Calculated properties

When orthorhombic LaRuC₂ [Amm2] is calculated with PBEsol+DMFT, the linear specific heat coefficient γ is 5.020 mJ/(mol K²). We ran r2SCAN on YbFe2P2 [I4/mmm] and found that its energy above hull (E_hull) is 0.0 meV/atom, its cohesive energy of the solid is 4.46 eV/atom, its DOS at the Fermi level is 0.59 per eV per atom, its γ_bare is 7.00 mJ/(mol K²), its ρ is 8.42 g/cm³ and its formation energy per atom including spin-orbit coupling is -0.844 eV/atom. We ran r2SCAN on triclinic TlCu₂(SeO₃)₂ [P1̄] and found that its energy above hull (E_hull) is 73 meV/atom, its cohesive energy of the solid is 3.64 eV/atom, its DOS at the Fermi level is 0.20 per eV per atom, its γ_bare is 5.1 mJ/(mol K²), its ρ is 4.88 g/cm³ and its formation energy per atom including spin-orbit coupling is -0.715 eV/atom. We ran r2SCAN on Cu3AgZn2 [C2/m] and found that its energy above hull (E_hull) is 50 meV/atom, its cohesive energy of the solid is 2.95 eV/atom, its DOS at the Fermi level is 0.25 per eV per atom, its γ_bare is 3.54 mJ/(mol K²) and its ρ is 9.01 g/cm³.